r²SCAN run on TlAgSe (P4/nmm) finished: strong-absorption onset (α = 10 μm⁻¹) = 1.256 eV, reflectivity at 589 nm = 35.66 %, index of refraction at 589 nm = 3.612, extinction coefficient κ (λ = 589 nm) = 1.088, index of refraction at 193 nm = 1.486, extinction coefficient κ (λ = 193 nm) = 2.120
PBEsol+DMFT at 600 K with a fixed double counting, paramagnetic run on WMn₃Al₄Si₄ (P4/mmm) finished: energy gap from paramagnetic DMFT = 0.0 eV, correlation-induced mass enhancement calculated with DMFT = 2.59, DMFT-calculated electronic heat capacity coefficient per f.u. = 31.2 mJ/(mol K²), max. local √⟨m_z²⟩ (DMFT) = 2.29 μ_B, local magnetic moment at long times in dynamical mean-field theory = 1.33 μ_B
HSE06 run on CsPSSe₂ (Immm) finished: mean atomic volume = 35.9 Å3/atom
r²SCAN run on MgPuO4 (P21/c) finished: distance to the convex hull = 20 meV per atom, atomisation energy per atom = 5.48 eV per atom, D_calc = 7.19 g/cm³, ΔEf with SOC = -2.849 eV per atom
r²SCAN run on Gd3YAl4O12 (Pm) finished: distance to the convex hull = 2 meV per atom, atomisation energy per atom = 6.82 eV per atom, D_calc = 6.92 g/cm³
r²SCAN run on (112̄0)-oriented Cs₃(B₁₂H₁₂)Br surface (R3̄m), outermost layer a half layer of Cs, subsurface 2 H finished: outward displacement of the outermost Cs atoms relative to the slab centre = -0.29 angstrom
r2SCAN with HSE06 band edges run on BaZn₂Si₂O₇ (Cmcm), Ni_Zn finished: unpaired-electron count n_unp at a net charge of +1 = 3, unpaired-electron count n_unp at a net charge of 0 = 2, unpaired-electron count n_unp at a net charge of -1 = 1
HSE06 + SOC run on MgZnPtO₄ (Imma), holes in the valence band finished: (PF/τ)_max (300 K) = 5.7 ×10¹⁰ W/(m K² s), (PF/τ)_max (600 K) = 15 ×10¹⁰ W/(m K² s), (PF/τ)_max (900 K) = 23 ×10¹⁰ W/(m K² s)
r²SCAN run on CuTa₂Te₄ (Pm) finished: orbital-resolved DOS at EF for Cu 3d (eV⁻¹ per Cu atom) = 0.15, orbital-resolved DOS at EF for Ta 5d (eV⁻¹ per Ta atom) = 0.82, orbital-resolved DOS at EF for Te 5s (eV⁻¹ per Te atom) = 0.010, orbital-resolved DOS at EF for Te 5p (eV⁻¹ per Te atom) = 0.25
r2SCAN+rVV10 run on C₉H₁₂O₅ (P1̄) finished: elastic stiffness constant C45 = 0.7 GPa, elastic stiffness constant C46 = 0.8 GPa, elastic stiffness constant C56 = 0.8 GPa
G0W0@r2SCAN (with r2SCAN's spin-orbit coupling added) run on ordered PbZr₀.₅Ti₀.₅O₃ (I4mm) finished: theoretical energy difference between the lowest direct and fundamental quasiparticle gaps (G₀W₀ including spin–orbit coupling) = 0.23 eV
r²SCAN run on Pt₃Cd₇ (Imm2) finished: mean atomic volume = 22.0 Å3/atom
r2SCAN+D4 run on (110)-oriented BSi₂P surface (I4̄2d), 15.8 Å thick finished: surface formation energy = 2.06 J/m²
r²SCAN run on YNi₄Sn₆ (I4̄2m) finished: interband ε2 at 3 eV = 16, interband ε2 at 5 eV = 9.5
r²SCAN run on CuInTiSe₂S (Cmcm) finished: resistivity × MFP, worst axis = 548 ×10⁻¹⁶ Ω m²
r²SCAN run on La₃BeScS₇ (P6₃) finished: slope of Eg versus pressure = -81.2 meV/GPa, theoretical band-gap deformation potential dE_g/d ln V = 4.62 eV, theoretical dE_g^dir/d ln V = 4.75 eV, K = 56.8 GPa